Computed values

Formula  Space group  Case  Functional  Remark  Result
Sr2GaNbO6  I4/m  Nb on Ga's site  r2SCAN with HSE06 band edges  further charges may be stable  number of unpaired electrons per defect of charge +2 0.00; number of unpaired electrons per defect of charge +1 1; number of unpaired electrons per defect of charge 0 2; number of unpaired electrons per defect of charge -1 3
monoclinic yttrium sesquioxide  #12  v_{O} center, 4i site at (0.03, 0, 0.66)  r2SCAN with HSE06 band edges  further charges may be stable  number of unpaired electrons per defect of charge +2 0.00; number of unpaired electrons per defect of charge +1 1; number of unpaired electrons per defect of charge 0 0.00; number of unpaired electrons per defect of charge -1 1; number of unpaired electrons per defect of charge -2 0.00
Mg₂SnGeN₄  #31  Al_{Sn} center  r2SCAN with HSE06 band edges  further charges may be stable  number of unpaired electrons per defect of charge 0 1; number of unpaired electrons per defect of charge -1 0.00
Cs2CdSn3Se8  P212121  Co on Sn's site, site 4a at 0.23 0.43 0.98  r2SCAN+rVV10 with HSE06 band edges  -  number of unpaired electrons per defect of charge +1 0.00; number of unpaired electrons per defect of charge -1 4; number of unpaired electrons per defect of charge -2 3
monoclinic GaTe  C2/m  Ga vacancy, site 4i at 0.26 0 0.7  r2SCAN+rVV10 with HSE06 band edges  -  number of unpaired electrons per defect of charge -1 0.00; number of unpaired electrons per defect of charge -2 1; number of unpaired electrons per defect of charge -3 0.00
calcium nitride fluoride  #227  N_{F} center  r2SCAN with HSE06 band edges  further charges may be stable  number of unpaired electrons per defect of charge -1 1; number of unpaired electrons per defect of charge -2 0.00
Y₃ONS₂  #12  P_{S} center, 4i site at (0.36, 0, 0.53)  r2SCAN with HSE06 band edges  -  number of unpaired electrons per defect of charge +3 0.00; number of unpaired electrons per defect of charge +2 1; number of unpaired electrons per defect of charge +1 0.00; number of unpaired electrons per defect of charge 0 1; number of unpaired electrons per defect of charge -1 0.00
Ca₃AlP₃  #62  Co_{Al} center  r2SCAN with HSE06 band edges  -  number of unpaired electrons per defect of charge 0 4; number of unpaired electrons per defect of charge -1 3; number of unpaired electrons per defect of charge -2 2
CsLiCN2  P2/c  Si on N's site  r2SCAN with HSE06 band edges  further charges may be stable  number of unpaired electrons per defect of charge +3 0.00; number of unpaired electrons per defect of charge +2 1; number of unpaired electrons per defect of charge +1 0.00; number of unpaired electrons per defect of charge 0 1; number of unpaired electrons per defect of charge -1 0.00
B3 aluminum monophosphide  -  Si_{Al} center  r2SCAN with HSE06 band edges  further charges may be stable  number of unpaired electrons per defect of charge +1 0.00; number of unpaired electrons per defect of charge 0 1
CaAl2Si2-type BaMg2As2  P-3m1  As vacancy  r2SCAN+rVV10 with HSE06 band edges  further charges may be stable  number of unpaired electrons per defect of charge +2 1; number of unpaired electrons per defect of charge +1 0.00
CdZnTe₂  #156  Te_{Zn} center  r2SCAN+rVV10 with HSE06 band edges  further charges may be stable  number of unpaired electrons per defect of charge +1 1; number of unpaired electrons per defect of charge 0 0.00; number of unpaired electrons per defect of charge -2 0.00